First-principles data

[GGA-PBEsol] NiPt3Al8 [Pm-3m]: min. optical phonon freq. at Γ (imag. as negative) = 104.8 cm⁻¹
[r²SCAN] Cd2Hg3STe4 [Cm], -2.4% uniaxial strain along [010], other dimensions held: avg. NN distance r_NN = 2.701 Å, shortest Cd nearest-neighbour distance = 2.532 Å, distance from Cd to its farthest first-shell neighbor = 2.842 Å